First-principles data

| formula | space group | functional | remark | result |
|---|---|---|---|---|
| Os₂Tm | P6₃/mmc, #194 | DFT-r2SCAN | 4f moments left out | magnetic moment 0.00 μB per formula unit |
| ZnAgCoSc | Imm2, #44 | DFT-HSE06 | another spin order may be lower | net magnetisation 1.24 μB per formula unit |